Simulation summary

We ran r2SCAN+rVV10 on a-Ge$_{0.13}$Sb$_{0.14}$Te$_{0.73}$ (remark: a learned potential made the glass; this method failed its lab check; its conductivities tend to be low) and found that its κ$_{AF}$ at 600 K is 0.153 W/mK.
We ran r2SCAN+rVV10 on a-Si–H (74 at.% Si and 26 at.% H, 2.272 g/cc) (remark: a learned potential made the glass; this method failed its lab check; its conductivities tend to be low) and found that its κ$_{AF}$ at 600 K is 0.651 W/mK.